Simulation summary

Mg4H5F3 in Imm2, no. 44 by DFT (PBEsol) => average nearest-neighbor distance around H (CN = 3) 1.951 angstrom